{"compound": "LiNp2F8", "space_group": "C2/m", "method": "r²SCAN+U", "number of 6d electrons per neptunium atom in filled states": 1.0, "centre of gravity of the occupied Np 6d states with respect to the top of the valence band [eV]": -6.41, "number of 5f electrons per neptunium atom in filled states": 3.8, "centre of gravity of the occupied Np 5f states with respect to the top of the valence band [eV]": -1.37, "number of 2p electrons per fluorine atom in filled states": 5.5, "centre of gravity of the occupied F 2p states with respect to the top of the valence band [eV]": -5.51}
{"compound": "BaF6Si", "space_group": "No. 166", "method": "DFT-r2SCAN", "number of 5p electrons per barium atom in filled states": 6.0, "centre of gravity of the occupied Ba 5p states with respect to the top of the valence band [eV]": -8.92, "number of 3p electrons per silicon atom in filled states": 0.6, "centre of gravity of the occupied Si 3p states with respect to the top of the valence band [eV]": -4.08, "number of 2p electrons per fluorine atom in filled states": 5.7, "centre of gravity of the occupied F 2p states with respect to the top of the valence band [eV]": -2.00}
{"compound": "cesium silver bismuth bromide CsAgBiBr5", "space_group": "No. 15", "method": "r²SCAN+rVV10", "number of 5p electrons per cesium atom in filled states": 6.0, "centre of gravity of the occupied Cs 5p states with respect to the top of the valence band [eV]": -6.93, "number of 4d electrons per silver atom in filled states": 9.9, "centre of gravity of the occupied Ag 4d states with respect to the top of the valence band [eV]": -1.91, "number of 6s electrons per bismuth atom in filled states": 2.0, "centre of gravity of the occupied Bi 6s states with respect to the top of the valence band [eV]": -9.77}
{"compound": "CaIn5Ga", "space_group": "P4/mmm", "method": "DFT-r2SCAN", "number of 4p electrons per gallium atom in filled states": 2.2, "centre of gravity of the occupied Ga 4p states with respect to the Fermi energy [eV]": -4.14}
{"compound": "TiRuRhPt intermetallic", "space_group": "No. 47", "method": "DFT-r2SCAN", "number of 5d electrons per platinum atom in filled states": 8.8, "centre of gravity of the occupied Pt 5d states with respect to the Fermi energy [eV]": -4.09}
{"compound": "CeLi2NP", "space_group": "No. 140", "method": "DFT-r2SCAN", "number of 2p electrons per nitrogen atom in filled states": 4.0, "centre of gravity of the occupied N 2p states with respect to the top of the valence band [eV]": -1.87}
{"compound": "terbium cobalt silicide Tb2Co3Si5", "space_group": "No. 15", "method": "DFT-r2SCAN", "number of 5d electrons per terbium atom in filled states": 2.5, "centre of gravity of the occupied Tb 5d states with respect to the Fermi energy [eV]": -3.21, "number of 3d electrons per cobalt atom in filled states": 8.0, "centre of gravity of the occupied Co 3d states with respect to the Fermi energy [eV]": -2.04, "number of 3p electrons per silicon atom in filled states": 2.8, "centre of gravity of the occupied Si 3p states with respect to the Fermi energy [eV]": -3.98}
{"compound": "C11H20N2O3", "space_group": "No. 1", "method": "r²SCAN+rVV10", "number of 2p electrons per carbon atom in filled states": 2.8, "centre of gravity of the occupied C 2p states with respect to the top of the valence band [eV]": -4.64, "number of 1s electrons per hydrogen atom in filled states": 0.7, "centre of gravity of the occupied H 1s states with respect to the top of the valence band [eV]": -4.92, "number of 2p electrons per oxygen atom in filled states": 4.7, "centre of gravity of the occupied O 2p states with respect to the top of the valence band [eV]": -2.63}
{"compound": "B2Ir5Mg2Si", "space_group": "No. 127", "method": "DFT-r2SCAN", "number of 5d electrons per iridium atom in filled states": 8.1, "centre of gravity of the occupied Ir 5d states with respect to the Fermi energy [eV]": -3.70, "number of 3p electrons per silicon atom in filled states": 2.9, "centre of gravity of the occupied Si 3p states with respect to the Fermi energy [eV]": -5.42, "number of 2p electrons per boron atom in filled states": 2.7, "centre of gravity of the occupied B 2p states with respect to the Fermi energy [eV]": -5.63}
{"compound": "Y2Al3Ge2", "space_group": "C2/m", "method": "DFT-r2SCAN", "number of 4p electrons per germanium atom in filled states": 2.9, "centre of gravity of the occupied Ge 4p states with respect to the Fermi energy [eV]": -3.39}
{"compound": "copper manganese chromium selenide Cu2MnCr3Se8", "space_group": "No. 166", "method": "DFT-r2SCAN", "number of 3d electrons per copper atom in filled states": 9.7, "centre of gravity of the occupied Cu 3d states with respect to the Fermi energy [eV]": -2.30, "number of 3d electrons per manganese atom in filled states": 5.3, "centre of gravity of the occupied Mn 3d states with respect to the Fermi energy [eV]": -3.53, "number of 3d electrons per chromium atom in filled states": 4.8, "centre of gravity of the occupied Cr 3d states with respect to the Fermi energy [eV]": -2.21}
{"compound": "Sr2RhAu intermetallic", "space_group": "No. 11", "method": "DFT-r2SCAN", "number of 4d electrons per rhodium atom in filled states": 9.0, "centre of gravity of the occupied Rh 4d states with respect to the Fermi energy [eV]": -1.08, "number of 5d electrons per gold atom in filled states": 9.8, "centre of gravity of the occupied Au 5d states with respect to the Fermi energy [eV]": -4.47}
{"compound": "rubidium potassium gallium iodide RbK2GaI4", "space_group": "No. 10", "method": "r²SCAN+rVV10", "number of 4p electrons per gallium atom in filled states": 1.0, "number of 5p electrons per iodine atom in filled states": 5.6, "centre of gravity of the occupied I 5p states with respect to the top of the valence band [eV]": -1.20}
{"compound": "calcium platinum antimonide CaPtSb", "space_group": "No. 187", "method": "DFT-r2SCAN", "number of 5d electrons per platinum atom in filled states": 9.3, "centre of gravity of the occupied Pt 5d states with respect to the Fermi energy [eV]": -3.09, "number of 5s electrons per antimony atom in filled states": 1.7, "centre of gravity of the occupied Sb 5s states with respect to the Fermi energy [eV]": -9.86, "number of 5p electrons per antimony atom in filled states": 4.0, "centre of gravity of the occupied Sb 5p states with respect to the Fermi energy [eV]": -3.14}
{"compound": "potassium lutetium tungsten oxide KLuW2O8", "space_group": "No. 15", "method": "DFT-r2SCAN", "number of 5d electrons per tungsten atom in filled states": 3.1, "centre of gravity of the occupied W 5d states with respect to the top of the valence band [eV]": -3.84, "number of 2p electrons per oxygen atom in filled states": 4.8, "centre of gravity of the occupied O 2p states with respect to the top of the valence band [eV]": -2.10}
{"compound": "MgPd2Ga2 intermetallic", "space_group": "No. 127", "method": "DFT-r2SCAN", "number of 4d electrons per palladium atom in filled states": 9.4, "centre of gravity of the occupied Pd 4d states with respect to the Fermi energy [eV]": -3.98, "number of 4s electrons per gallium atom in filled states": 1.2, "centre of gravity of the occupied Ga 4s states with respect to the Fermi energy [eV]": -7.48, "number of 4p electrons per gallium atom in filled states": 2.5, "centre of gravity of the occupied Ga 4p states with respect to the Fermi energy [eV]": -3.77}